Within DFT (r2SCAN), LaY2Cu2Ga2 [#166] is found to have a Ga quadrupolar coupling constant CQ (absolute value) of 19.9 MHz and a highest-frequency Ga NQR line of 9.94 MHz.
Dy3CuGeSe7 [#173] was studied in DFT (r2SCAN), where its m*_DOS (electrons) equals 0.81 m_0, its conduction band effective density of states Nc at 300 K equals 1.8e+19 per cm³, its energy separation between the two lowest conduction bands equals 0.47 eV, its hole effective mass mh* equals 0.91 m_0, its hole DOS mass mdh equals 1.7 m_0 and its Nv at 300 K equals 5.3e+19 per cm³.